Simulation summary

With r2SCAN, we obtain for monoclinic RbTlI$_2$O$_6$ (Pm, no. 6) a conventional cell volume of 186.2 Å³ and a number of formula units Z of 1.
Calculations on orthorhombic ZrGaSi (Cmcm, no. 63) with r2SCAN yield a conventional cell volume (Z = 8) of 416.2 Å³ and a volume per atom of 17.34 Å³.
Calculations on LaSBr (Pnma) with r2SCAN+rVV10 yield a conventional cell volume of 313.9 Å³ and a number of formula units Z of 4.
With PET-MAD-S 1.6 (machine-learned potential), we obtain for orthorhombic Hf$_2$ZrNbSi$_4$ (Pmm2, no. 25) a conventional cell volume (Z = 1) of 139.1 Å³.
With PBEsol, we obtain for monoclinic Mg$_3$CdHg$_2$Te$_6$ (C2/m, no. 12) a conventional cell volume (Z = 2) of 848.6 Å³ and a volume per atom of 35.36 Å³.
Calculations on tetragonal Sr$_2$HfTiO$_6$ (I4/m, no. 87) with SevenNet-0 (machine-learned potential) yield a conventional cell volume of 261.5 Å³, a number of formula units Z of 2 and a volume per atom of 13.08 Å³.
Calculations on stannite Cu$_2$ZnSiS$_4$ with HSEsol yield a conventional cell volume of 282.9 Å³ and a number of atoms in the cell of 16.
With r2SCAN, we obtain for V(OH)F (Cc) a conventional cell volume (Z = 4) of 159.8 Å³.
Calculations on cubic Sr$_6$CBi$_2$ (Fm$\bar{3}$m, no. 225) with r2SCAN yield a conventional cell volume (36 atoms) of 1269 Å³.
Calculations on rhombohedral NiMnSc$_2$O$_6$ (R3, no. 146) with r2SCAN+U yield a conventional cell volume (hexagonal axes, Z = 3) of 314.7 Å³.
With r2SCAN+U, we obtain for cubic Li$_4$PbCu$_3$F$_{12}$ (Im$\bar{3}$, no. 204) a conventional cell volume of 412.8 Å³ and a number of formula units Z of 2.
Calculations on monoclinic CsV$_3$O$_8$ (P2$_1$/m, no. 11) with PBE+U yield a conventional cell volume (24 atoms) of 380.4 Å³ and a volume per atom of 15.85 Å³.
With PET-OMat-S (machine-learned potential), we obtain for tetragonal Rh$_4$Ru$_5$ (I4/mmm, no. 139) a conventional cell volume of 250.0 Å³ and a number of atoms in the cell of 18.
With rev-vdW-DF2, we obtain for monoclinic GeP (C2/m, no. 12) a conventional cell volume (Z = 12) of 497.1 Å³.
With PBEsol, we obtain for tetragonal YRh$_2$PtB (P4/mmm, no. 123) a conventional cell volume (Z = 1) of 73.21 Å³ and a volume per atom of 14.64 Å³.
With PBEsol, we obtain for GaAlP2 (P-4m2) a conventional cell volume of 81.16 Å³, a number of formula units Z of 1 and a volume per atom of 20.29 Å³.
With PBEsol, we obtain for Mg2SnGeN4 (Pmn21) a conventional cell volume of 204.4 Å³, a number of atoms in the cell of 16 and a volume per atom of 12.77 Å³.
Calculations on tetragonal Ba$_2$NbZrO$_6$ (P4/mmm, no. 123) with SevenNet-0 (machine-learned potential) yield a conventional cell volume (10 atoms) of 149.2 Å³.
With r2SCAN, we obtain for ZnB2O4 (I4/m) a conventional cell volume (14 atoms) of 133.6 Å³.
Calculations on monoclinic Ca$_4$YScS$_6$ (C2/m, no. 12) with BEEF-vdW yield a conventional cell volume (Z = 2) of 528.9 Å³.
With MACE-MPA-0 (machine-learned potential), we obtain for tetragonal LaPd$_5$Ag$_2$ (I4/mmm, no. 139) a conventional cell volume of 287.6 Å³, a number of formula units Z of 2 and a volume per atom of 17.97 Å³.
Calculations on cubic SmIr$_3$B (Pm$\bar{3}$m, no. 221) with r2SCAN yield a conventional cell volume of 76.12 Å³ and a number of formula units Z of 1.
With PET-OMAD-S (machine-learned potential), we obtain for tetragonal BeCdSi$_2$As$_4$ (I$\bar{4}$, no. 82) a conventional cell volume (16 atoms) of 338.8 Å³.
Calculations on orthorhombic YCo$_2$Si (Cmcm, no. 63) with r2SCAN yield a conventional cell volume of 242.7 Å³ and a number of formula units Z of 4.